PBEsol run on AcSBr (P4/nmm, tetragonal), under uniaxial strain of -1.2% in the [001] direction finished: strain energy = 1.067 meV atom⁻¹, uniaxial stress (tension positive) = -0.931 GPa
r2SCAN+rVV10 run on C10H10O6 (P-1, triclinic) (remark: without LO-TO splitting) finished: highest Γ-point phonon frequency = 3229 cm^-1
r2SCAN+SOC run on CuBiO2 (P2_1/m, monoclinic), holes (remark: The undoped crystal's own electrons and holes change the coefficient by 10 μV/K or more up to 10¹⁹ per cm³ at 900 K, and the second set's often at heavier doping and lower temperature too. Those values, of which some even have their sign reversed, hang on the gap, and on giving electrons and holes the same relaxation time. r2SCAN usually makes a gap too narrow. HSE06 gives these bands a gap of 1.75 eV) finished: thermopower S with 1e+18 carriers/cm³ at 600 K = 769 μV/K, thermopower S with 1e+19 carriers/cm³ at 600 K = 572 μV/K, thermopower S with 1e+20 carriers/cm³ at 600 K = 376 μV/K, thermopower S with 1e+21 carriers/cm³ at 600 K = 190 μV/K
r2SCAN+rVV10 run on NiCl2 (0001)/RbErO2 (0001) finished: separation work = 0.406 J/m2, d_min (film–substrate) = 3.76 angstrom, interfacial dipole shift = 3.62 eV
r2SCAN+U run on KNi(SeO4)2 (P-1) finished: VB1–VB2 splitting in the spin channel of the VBM = 0.10 eV
r2SCAN+rVV10 run on CuTe (001)/La2SiO5 (10-1) finished: d_min (film–substrate) = 3.00 angstrom, interfacial dipole shift = -0.07 eV
r2SCAN+rVV10 run on SbOF3 (Immm, orthorhombic) finished: O quadrupolar coupling constant CQ (absolute value) = 11.3 MHz, frequency of the uppermost O NQR line = 3.36 MHz
HSE06 run on CuRhIrSi (F-43m, cubic) finished: ΔEf = -0.6 eV atom⁻¹